Calculations on a neutral hydrogen vacancy (VH) in samarium hydride SmH<sub>2</sub> (space group Fm-3m) (μ_H at the H-rich limit) with DFT-r2SCAN yield an E<sub>f</sub> (unrelaxed) of 1.62 eV.